Simulation summary

1. rhombohedral Y2NiCoO6 in R-3: r2SCAN+U energy above hull 49 meV/atom, density 6.13 g/cm³
2. amorphous Hf71Ta12Al10Zr7 oxide: r²SCAN (remark: a learned potential made the glass) static dielectric constant 18.431